DFT results

Calculations on KSn3P3 (#156) with r²SCAN+rVV10 yield a net spin moment of 0.00 μB/atom.
With HSE, we obtain for ilmenite MgTiO3 a net spin moment of 0.00 μB/atom.
With HSE, we obtain for Cs2CdO2 (#139) a net spin moment of 0.00 μB/atom.
With r²SCAN, we obtain for H2B2P2O9 (#5) a net spin moment of 0.00 μB/atom.
With GGA-PBE, we obtain for CsSbTeO6 (#74) a net spin moment of 0.00 μB/atom.
Calculations on Cs3Au3Bi2 (R-3m) with r²SCAN yield a net spin moment of 0.00 μB/atom.
Calculations on Si4B28O29S14 (#1) with r²SCAN+rVV10 yield a net spin moment of 0.00 μB/atom.
With HSE, we obtain for Cs2KInP2 (#72) a net spin moment of 0.00 μB/atom.
Calculations on LuSF (#129) with r²SCAN+rVV10 yield a net spin moment of 0.00 μB/atom.
Calculations on CsScO2 (I-42d) with GGA-PBEsol yield a net spin moment of 0.00 μB/atom.
With r²SCAN+rVV10, we obtain for BiInBr6 (#148) a net spin moment of 0.00 μB/atom.
With r²SCAN, we obtain for SnGe2S3 (#156) a net spin moment of 0.00 μB/atom.
Calculations on VCoB (#62) with r²SCAN yield a net spin moment of 0.15 μB/atom.
With r²SCAN+D3, we obtain for H6Si2O (#4) a net spin moment of 0.00 μB/atom.
Calculations on Zr4P3Cl2 (#164) with rev-vdW-DF2 yield a net spin moment of 0.00 μB/atom.
With r²SCAN+rVV10, we obtain for Mn3O2Cl2 (#166) a net spin moment of 0.00 μB/atom.
With r²SCAN, we obtain for CeFe3Rh12 (#139) a net spin moment of 0.78 μB/atom.
With r²SCAN, we obtain for Li7PbSi2 (#160) a net spin moment of 0.00 μB/atom.
Calculations on Yb2Pt3 (#64) with r²SCAN yield a net spin moment of 0.00 μB/atom.
Calculations on the CoMn(110) surface (#221) (9.9 Å thick) with GGA-PBEsol yield a net spin moment of 1.98 μB/atom.
Calculations on BC2N (#160) with r²SCAN yield a net spin moment of 0.00 μB/atom.
Calculations on LiMn2NS (#123) with r²SCAN yield a net spin moment of 0.00 μB/atom.
Calculations on CaRh6Si3B (P-6m2) with r²SCAN yield a net spin moment of 0.00 μB/atom.
Calculations on BaSrBiTaO6 (#146) with HSE yield a net spin moment of 0.00 μB/atom.
With r²SCAN+rVV10, we obtain for Ba2BrF3 (P-3m1) a net spin moment of 0.00 μB/atom.
Calculations on TlReCl6 (#15) with r²SCAN+rVV10 yield a net spin moment of 0.25 μB/atom.
Calculations on Cs2MnFeAs2 (#115) with r²SCAN+rVV10 (remark: the magnetic order is undecided) yield a net spin moment of 0.00 μB/atom.
With r²SCAN, we obtain for K2TlFe3O6 (P1) a net spin moment of 0.00 μB/atom.
Calculations on B2 CoGa (#221) (in the unit cell of CoAl) with GGA-PBEsol yield a net spin moment of 0.00 μB/atom.
Calculations on CuTiBr6 (#2) with r²SCAN+rVV10 (remark: the magnetic order is undecided) yield a net spin moment of 0.12 μB/atom.
Calculations on SrZnGeS4 (#82) with GGA-PBEsol yield a net spin moment of 0.00 μB/atom.
Calculations on La4Co3O10 (Fmm2) with r²SCAN+U (remark: the magnetic order is undecided) yield a net spin moment of 0.41 μB/atom.